DFT results

compound & symmetry & functional & net magnetic moment [μB/formula unit] \\
\hline
NeCs2PdI6 & Fm-3m, no. 225 & r²SCAN+rVV10 & 0.00 \\